{"compound": "calcium lead molybdenum oxide (CaPbMo2O8)", "space_group": "I-4", "method": "PBEsol", "hole conductivity effective mass (directional harmonic mean) [m₀]": 1.847, "Hill-averaged shear modulus G_H [GPa]": 30.87, "Hill-averaged Young's modulus [GPa]": 81.73, "max. Γ phonon freq. (computed cell) [cm⁻¹]": 867.7, "energy of mixing ΔE_mix (reference states: CaMoO4 and PbMoO4, both in space group I41/a) [meV atom⁻¹]": 9.206, "Poisson's ratio (Voigt–Reuss–Hill average)": 0.324}
{"compound": "RaGaO6I", "space_group": "P312", "method": "r2SCAN+D4", "hole conductivity effective mass (directional harmonic mean) [m₀]": 2.104}
{"compound": "Ag2As2BrH6I", "space_group": "Pm", "method": "PBEsol", "remark": "doubtful", "hole conductivity effective mass (directional harmonic mean) [m₀]": 1.190}
{"compound": "Ag2SiSTe2", "space_group": "Cmc21", "method": "r²SCAN", "hole conductivity effective mass (directional harmonic mean) [m₀]": 0.693}